## MgO6Os2 (P2_1/c)
DFT-r2SCAN results
magnetization M: 0.0 μB/atom

## Cs11F11Hg4Te4 (R3m)
rev-vdW-DF2 results
magnetization M: 0.0 μB/atom

## Al2Fe3Zn (C2/m)
DFT-r2SCAN results
magnetization M: 0.0 μB/atom

## Al2Mg2Sr (I4/mmm)
DFT-PBEsol results
magnetization M: 0.0 μB/atom

## Ge4Se3Te (P3m1)
r2SCAN+D4 results
magnetization M: 0.0 μB/atom

## CoFe2CrO6 (R32)
r2SCAN+U results
magnetization M: 0.0 μB/atom

## U2BC2 (Cmcm)
DFT-r2SCAN results
magnetization M: 0.0 μB/atom

## matlockite (PbClF) (P4/nmm)
HSE06+D3 results
magnetization M: 0.0 μB/atom

## strontium tantalum oxynitride (P2_12_12_1)
r2SCANh results
magnetization M: 0.0 μB/atom

## Bi2S2Te (Immm)
r2SCAN+D4 results
magnetization M: 0.0 μB/atom

## CrWCl6F (P42/mmc)
r2SCAN+U results
magnetization M: 0.0 μB/atom

## ThNiAsN (P4/nmm)
DFT-r2SCAN results
magnetization M: 0.0 μB/atom

## FeNi2Pt2Th (Amm2)
DFT-r2SCAN results
magnetization M: 0.6 μB/atom

## Br5HTl2V2 (C2/m)
r2SCAN+U+rVV10 results
magnetization M: 0.0 μB/atom

## chalcostibite-type copper antimony diselenide
r2SCAN+rVV10 results
magnetization M: 0.0 μB/atom

## copper disulfide (C2/m)
r2SCAN+rVV10 results
magnetization M: 0.0 μB/atom